Calculations on monoclinic Ga$_8$SbBr$_8$Cl$_7$ (space group P2, monoclinic) with rev-vdW-DF2 yield a conventional cell volume (Z = 1) of 726.5 Å³. Calculations on rhombohedral CuRh$_5$Al$_9$ intermetallic (space group R3, rhombohedral) with r2SCAN meta-GGA yield a conventional cell volume (hexagonal axes) of 684.7 Å³ and a number of atoms in the cell of 45. Calculations on A-type Y2O3 (space group P-3m1) with BLYP yield a conventional cell volume of 71.52 Å³, a number of formula units Z of 1 and a volume per atom of 14.30 Å³. With MACE-MPA-0 (machine-learned potential), we obtain for Pb4SSe2Te (space group P4/mmm) a conventional cell volume of 247.6 Å³ and a number of atoms in the cell of 8. With HSE06 hybrid DFT, we obtain for monoclinic magnesium manganese scandium nitride (Mg$_3$MnScN$_4$) (space group P2/c, monoclinic) a conventional cell volume (Z = 4) of 430.2 Å³ and a volume per atom of 11.95 Å³. Calculations on trigonal CoAs$_2$O$_6$ (space group P$\bar{3}$1m, trigonal) with optPBE-vdW yield a conventional cell volume (Z = 1) of 92.92 Å³. Calculations on orthorhombic yttrium gallium oxide (YGaO$_3$) (space group Pcca, orthorhombic) with r2SCAN meta-GGA yield a conventional cell volume (20 atoms) of 252.5 Å³. Calculations on tetragonal AuCuIn$_2$O$_2$Se$_2$ (space group P$\bar{4}$m2, tetragonal) with r2SCAN meta-GGA yield a conventional cell volume of 136.4 Å³ and a number of atoms in the cell of 8. With r2SCAN meta-GGA, we obtain for ilmenite-type CaPbO3 (space group R-3) a conventional cell volume (hexagonal axes, Z = 6) of 433.7 Å³ and a volume per atom of 14.46 Å³. Calculations on monoclinic BaPbHgO$_2$Cl$_2$ (space group Cm, monoclinic) with HSE06 hybrid DFT yield a conventional cell volume (14 atoms) of 335.7 Å³. Calculations on trigonal PdAuPtSn$_2$ intermetallic (space group P3m1, trigonal) with PET-OMat-S (machine-learned potential) yield a conventional cell volume (Z = 1) of 101.1 Å³. Calculations on cubic barium bismuth copper oxide (Ba$_4$Bi$_3$CuO$_{12}$) (space group Im$\bar{3}$m, cubic) with r2SCAN meta-GGA yield a conventional cell volume of 610.8 Å³ and a number of formula units Z of 2. Calculations on rhombohedral AlB$_3$N$_2$P$_2$ (space group R3m, rhombohedral) with DFT (PBEsol) yield a conventional cell volume (hexagonal axes) of 238.6 Å³ and a number of atoms in the cell of 24. With SevenNet-0 (machine-learned potential), we obtain for monoclinic tantalum niobium oxide (TaNbO$_5$) (space group Pm, monoclinic) a conventional cell volume (7 atoms) of 99.98 Å³ and a volume per atom of 14.28 Å³. With r2SCAN meta-GGA, we obtain for orthorhombic Ag$_3$SbS$_4$ (space group Pmn2$_1$, orthorhombic) a conventional cell volume (16 atoms) of 387.4 Å³. With r2SCAN+rVV10, we obtain for Rh2CuSb (space group I4/mmm) a conventional cell volume (Z = 2) of 115.6 Å³.